DFT results

r²SCAN predicts that PdSn3 [Pmmn] has a unit cell volume of 187.1 Å³ and a number of formula units Z of 2.
r²SCAN gives Nb3C2H [#71] a unit cell volume of 131.3 Å³ and a number of atoms in the cell of 12.
Stillinger-Weber (force field) predicts that Zn4HgS5 [#160] has a unit cell volume (hexagonal axes, 30 atoms) of 624.0 Å³.
GGA-PBEsol gives Cd3Be2SeS4 [#8] a unit cell volume (20 atoms) of 408.9 Å³.
r²SCAN gives Zn3CdSc4 [#123] a unit cell volume of 154.5 Å³ and a number of formula units Z of 1.
DFT-LDA predicts that Na2H2OSe [#6] has a unit cell volume of 87.14 Å³ and a number of formula units Z of 1.
r²SCAN predicts that IrMo [#65] has a unit cell volume of 119.4 Å³ and a number of formula units Z of 4.
HSE predicts that AlInAg2S2Se2 [#1] has a unit cell volume of 197.7 Å³ and a number of formula units Z of 1.
DFT-LDA gives titanium dioxide [#160] a unit cell volume (hexagonal axes) of 95.14 Å³ and a number of atoms in the cell of 9.
HSEsol predicts that indium monosulfide [#139] has a unit cell volume (8 atoms) of 172.2 Å³.
GGA-PBEsol gives potassium hexabromostannate [#1] a unit cell volume of 677.5 Å³ and a number of formula units Z of 2.
optB86b-vdW gives Al4Ni2TaTi [#25] a unit cell volume (Z = 1) of 115.2 Å³ and a volume per atom of 14.40 Å³.